| Formula | Symmetry | Case | Method | Remark | Result |
|---|---|---|---|---|---|
| FeCoPd4Ni10 | C2/m, monoclinic | uniaxial [010] strain of -1% | PET-OMat-S (machine-learned potential) | - | ΔE vs. the undeformed cell 0.705 meV per atom; uniaxial stress (+ tensile, − compressive) -1.834 GPa |
| MgZn5O6 | P-3m1, trigonal | +1% strain along the [0001] axis, no transverse cell relaxation | DFT-PBEsol | - | ΔE vs. the undeformed cell 0.913 meV per atom; uniaxial stress (+ tensile, − compressive) 3.021 GPa |
| Pb2SnS3 | Pmmn, orthorhombic | (001) in-plane biaxial strain of +1% | PET-OMAD-S (machine-learned potential) | - | ΔE vs. the undeformed cell 2.223 meV per atom; avg. in-plane stress (+ = tension) 1.387 GPa |
| La2Mn2O3Te2 | I4/mmm, tetragonal | (100) in-plane biaxial strain of -2.4% | MACE-MPA-0 (machine-learned potential) | - | ΔE vs. the undeformed cell 9.147 meV per atom; avg. in-plane stress (+ = tension) -3.063 GPa |
| In2Al2NAs3 | Amm2, orthorhombic | shear strain of +6.75% between the [100] and [001] directions | PET-OMat-S (machine-learned potential) | - | ΔE vs. the undeformed cell 12.27 meV per atom; σ_shear 2.458 GPa |
| Cs2AgAuTe2 | P-6m2, hexagonal | uniaxial [0001] strain of +1% | DFT-PBEsol | - | ΔE vs. the undeformed cell 0.346 meV per atom; uniaxial stress (+ tensile, − compressive) 0.309 GPa |
| B2 NiAl | - | uniaxial [110] strain of -1% | PET-MAD-S 1.6 (machine-learned potential) | - | ΔE vs. the undeformed cell 0.694 meV per atom; uniaxial stress (+ tensile, − compressive) -1.870 GPa |
| MgSbO2F | P21/m, monoclinic | uniaxial [001] strain of -2% | DFT (LDA) | - | ΔE vs. the undeformed cell 1.649 meV per atom; uniaxial stress (+ tensile, − compressive) -1.989 GPa |
| Pd4AuSn | C2/m | +1.5% uniaxial strain along [001], other dimensions held | SevenNet-0 (machine-learned potential) | - | ΔE vs. the undeformed cell 1.666 meV per atom; uniaxial stress (+ tensile, − compressive) 2.085 GPa |
| Mn3ZnC | Pm-3m, cubic | +2.4% equibiaxial strain in (110), other strain components zero | MS-B86bl | doubtful | ΔE vs. the undeformed cell 10.76 meV per atom |
| Sb2SSeTe | P21/m, monoclinic | (010) in-plane biaxial strain of +1% | r2SCAN+D3(BJ) | - | ΔE vs. the undeformed cell 0.676 meV per atom; avg. in-plane stress (+ = tension) 0.346 GPa |
| Mn4N | Pm-3m, cubic | uniaxial [111] strain of +1.6% | DFT-r2SCAN | doubtful | ΔE vs. the undeformed cell 1.591 meV per atom; uniaxial stress (+ tensile, − compressive) 2.633 GPa |
| Ta3WTi2C6 | P-3m1 | -0.5% uniaxial strain along [11-20] | MACE-MPA-0 (machine-learned potential) | - | ΔE vs. the undeformed cell 0.381 meV per atom; uniaxial stress (+ tensile, − compressive) -2.272 GPa |
| ordered ZnS0.5Se0.5 | I-42d, tetragonal | (110) in-plane biaxial strain of +0.5% | Stillinger-Weber (force field) | - | ΔE vs. the undeformed cell 0.499 meV per atom; avg. in-plane stress (+ = tension) 0.739 GPa |
| Cs2LiRhF6 | P-3m1 | -2% uniaxial strain along [11-20] | PET-MAD-S 1.6 (machine-learned potential) | - | ΔE vs. the undeformed cell 0.863 meV per atom; uniaxial stress (+ tensile, − compressive) -0.824 GPa |
| Au8Ag3 | C2/m, monoclinic | (001) in-plane biaxial strain of +1.5% | vdW-DF-cx | - | ΔE vs. the undeformed cell 3.046 meV per atom; avg. in-plane stress (+ = tension) 1.551 GPa |
| TiSiC2 | P-4m2, tetragonal | uniaxial [100] strain of +0.8% | DFT-r2SCAN | - | ΔE vs. the undeformed cell 0.702 meV per atom; uniaxial stress (+ tensile, − compressive) 2.455 GPa |
| Ga3Al2N4P | R3m | +0.5% biaxial strain in the (10-10) plane | PET-OMAD-S (machine-learned potential) | - | ΔE vs. the undeformed cell 0.595 meV per atom; avg. in-plane stress (+ = tension) 1.500 GPa |
| Cs2MgH4 | I4/mmm, tetragonal | (100) in-plane biaxial strain of +1.2% | PBEsol+D3 | - | ΔE vs. the undeformed cell 0.717 meV per atom; avg. in-plane stress (+ = tension) 0.502 GPa |
| Bi2SiO5 | Cmc21 | -1% uniaxial strain along [100] | DFT-r2SCAN | - | ΔE vs. the undeformed cell 0.437 meV per atom; uniaxial stress (+ tensile, − compressive) -0.985 GPa |
| CoGaGe | P4/nmm, tetragonal | (001) in-plane biaxial strain of -2.4% | DFT (LDA) | doubtful | ΔE vs. the undeformed cell 13.86 meV per atom; avg. in-plane stress (+ = tension) -7.490 GPa |
| Cs2LiAuF6 | I4/mmm, tetragonal | shear strain of +4.5% between the [110] and [001] directions | DFT-PBEsol | - | ΔE vs. the undeformed cell 1.646 meV per atom; σ_shear 0.678 GPa |
| Fe2Co2Al3Si | P4/mmm, tetragonal | uniaxial [001] strain of +1% | SevenNet-0 (machine-learned potential) | - | ΔE vs. the undeformed cell 0.641 meV per atom; uniaxial stress (+ tensile, − compressive) 1.799 GPa |
| Ca3PBr3 | Pm-3m, cubic | uniaxial [001] strain of -1.5% | DFT-PBEsol | - | ΔE vs. the undeformed cell 2.027 meV per atom; uniaxial stress (+ tensile, − compressive) -1.518 GPa |
| Nb2WMo4 | Fmm2, orthorhombic | uniaxial [010] strain of +3.6% | PET-OMAD-S (machine-learned potential) | - | ΔE vs. the undeformed cell 11.88 meV per atom; uniaxial stress (+ tensile, − compressive) 6.799 GPa |
| YScInN3 | I4mm | +1.6% biaxial strain in the (001) plane | PET-OMat-S (machine-learned potential) | - | ΔE vs. the undeformed cell 5.413 meV per atom; avg. in-plane stress (+ = tension) 3.972 GPa |
| Cd3Hg2ZnTe6 | Cm, monoclinic | (001) in-plane biaxial strain of +3% | DFT-r2SCAN | - | ΔE vs. the undeformed cell 12.78 meV per atom; avg. in-plane stress (+ = tension) 2.026 GPa |
| ordered Sn0.25Ge0.75S0.5Se0.5 | R3m, rhombohedral | (0001) in-plane biaxial strain of -1.5% | DFT-PBEsol | - | ΔE vs. the undeformed cell 3.074 meV per atom; avg. in-plane stress (+ = tension) -1.518 GPa |
| GaB5P6 | P3m1 | -3% biaxial strain in the (10-10) plane | GFN1-xTB (tight binding) | - | ΔE vs. the undeformed cell 26.36 meV per atom; avg. in-plane stress (+ = tension) -11.04 GPa |
| 4H-ZnS | - | uniaxial [11-20] strain of +2.4% | DFT (LDA) | - | ΔE vs. the undeformed cell 3.211 meV per atom; uniaxial stress (+ tensile, − compressive) 2.239 GPa |
| roquesite (CuInS2) | - | +3% equibiaxial strain in (001), other strain components zero | DFT-PBEsol | - | ΔE vs. the undeformed cell 17.47 meV per atom; avg. in-plane stress (+ = tension) 4.209 GPa |
| CsAuSe3 | C2/c, monoclinic | shear strain of +2.4% between the [001] and [010] directions | DFT-PBEsol | - | ΔE vs. the undeformed cell 0.243 meV per atom; σ_shear 0.108 GPa |